Computed values

orthorhombic MgZr2Ir2 (space group Immm)
functional: r²SCAN
Zr 4d electron count per atom (filled states): 3.1
Zr 4d-band center vs. EF (occupied states): -2.58 eV
Ir 5d electron count per atom (filled states): 8.1
Ir 5d-band center vs. EF (occupied states): -3.07 eV

monoclinic Nd2B8O15 (space group P2/c)
functional: r²SCAN
Nd 5d electron count per atom (filled states): 1.1
centroid of the occupied Nd 5d PDOS (E_VBM = 0): -2.83 eV
B 2p electron count per atom (filled states): 1.1
centroid of the occupied B 2p PDOS (E_VBM = 0): -6.09 eV
O 2p electron count per atom (filled states): 4.9
centroid of the occupied O 2p PDOS (E_VBM = 0): -3.53 eV

tetragonal MgAgSn (space group I4/mmm)
functional: r²SCAN
Ag 4d electron count per atom (filled states): 9.9
Ag 4d-band center vs. EF (occupied states): -5.26 eV
Sn 5s electron count per atom (filled states): 1.7
Sn 5s-band center vs. EF (occupied states): -7.04 eV
Sn 5p electron count per atom (filled states): 2.9
Sn 5p-band center vs. EF (occupied states): -2.93 eV

orthorhombic Ho2CuGe6 (space group Amm2)
functional: r²SCAN
Ho 5d electron count per atom (filled states): 2.3
Ho 5d-band center vs. EF (occupied states): -3.04 eV
Cu 3d electron count per atom (filled states): 9.7
Cu 3d-band center vs. EF (occupied states): -4.49 eV
Ge 4s electron count per atom (filled states): 1.4
Ge 4s-band center vs. EF (occupied states): -8.89 eV

cubic rubidium auride (RbAu) (space group Pm-3m)
functional: r²SCAN
Rb 4p electron count per atom (filled states): 6.0
centroid of the occupied Rb 4p PDOS (E_VBM = 0): -11.65 eV
Au 5d electron count per atom (filled states): 9.9
centroid of the occupied Au 5d PDOS (E_VBM = 0): -2.80 eV

hexagonal ZnSc3N2 (space group P6_3/mmc)
functional: r²SCAN
Zn 3d electron count per atom (filled states): 10
Zn 3d-band center vs. EF (occupied states): -6.85 eV
Sc 3d electron count per atom (filled states): 1.6
Sc 3d-band center vs. EF (occupied states): -2.73 eV
N 2p electron count per atom (filled states): 4.3
N 2p-band center vs. EF (occupied states): -3.91 eV

CaCu4As3 (space group P4/mmm)
functional: r²SCAN
Cu 3d electron count per atom (filled states): 9.7
Cu 3d-band center vs. EF (occupied states): -3.29 eV
As 4s electron count per atom (filled states): 1.7
As 4s-band center vs. EF (occupied states): -11.96 eV
As 4p electron count per atom (filled states): 4.2
As 4p-band center vs. EF (occupied states): -4.19 eV

tetragonal Sc5Ir4Pt (space group P4/mmm)
functional: r²SCAN
Sc 3d electron count per atom (filled states): 1.9
Sc 3d-band center vs. EF (occupied states): -3.01 eV
Ir 5d electron count per atom (filled states): 8.1
Ir 5d-band center vs. EF (occupied states): -3.03 eV
Pt 5d electron count per atom (filled states): 9.1
Pt 5d-band center vs. EF (occupied states): -3.88 eV

triclinic Cu2Fe5(PO4)6 (space group P-1)
functional: r2SCAN+U
Cu 3d electron count per atom (filled states): 9.2
centroid of the occupied Cu 3d PDOS (E_VBM = 0): -2.64 eV
Fe 3d electron count per atom (filled states): 5.7
centroid of the occupied Fe 3d PDOS (E_VBM = 0): -6.41 eV
P 3p electron count per atom (filled states): 1.0
centroid of the occupied P 3p PDOS (E_VBM = 0): -6.73 eV

monoclinic SrCa2VF8 (space group P2/m)
functional: r2SCAN+U
V 3d electron count per atom (filled states): 3.3
centroid of the occupied V 3d PDOS (E_VBM = 0): -1.03 eV
F 2p electron count per atom (filled states): 5.8
centroid of the occupied F 2p PDOS (E_VBM = 0): -6.20 eV

monoclinic C15H18BrNO3 (space group P2_1)
functional: r2SCAN+rVV10
C 2p electron count per atom (filled states): 2.9
centroid of the occupied C 2p PDOS (E_VBM = 0): -4.29 eV
H 1s electron count per atom (filled states): 0.7
centroid of the occupied H 1s PDOS (E_VBM = 0): -4.78 eV
O 2p electron count per atom (filled states): 4.5
centroid of the occupied O 2p PDOS (E_VBM = 0): -3.76 eV

pyrochlore Hg2Ni2SF6
functional: r2SCAN+U
F 2p electron count per atom (filled states): 5.8
centroid of the occupied F 2p PDOS (E_VBM = 0): -2.91 eV

Ru2ZrGa (space group Fm-3m)
functional: r²SCAN
Ru 4d electron count per atom (filled states): 7.4
Ru 4d-band center vs. EF (occupied states): -1.89 eV
Zr 4d electron count per atom (filled states): 2.9
Zr 4d-band center vs. EF (occupied states): -2.43 eV
Ga 4s electron count per atom (filled states): 1.1
Ga 4s-band center vs. EF (occupied states): -6.85 eV

Sm4Mo4O11 (space group Pbam)
functional: r2SCAN+U
Sm 5d electron count per atom (filled states): 1.2
centroid of the occupied Sm 5d PDOS (E_VBM = 0): -3.99 eV
Mo 4d electron count per atom (filled states): 4.4
centroid of the occupied Mo 4d PDOS (E_VBM = 0): -3.30 eV
O 2p electron count per atom (filled states): 4.9
centroid of the occupied O 2p PDOS (E_VBM = 0): -3.95 eV

SrNbRuAs2 (space group I-4m2)
functional: r²SCAN
As 4p electron count per atom (filled states): 3.9
As 4p-band center vs. EF (occupied states): -3.89 eV

tetragonal Mg3ZrAu4 (space group P4/mmm)
functional: r²SCAN
Zr 4d electron count per atom (filled states): 3.2
Zr 4d-band center vs. EF (occupied states): -2.32 eV
Au 5d electron count per atom (filled states): 9.7
Au 5d-band center vs. EF (occupied states): -5.08 eV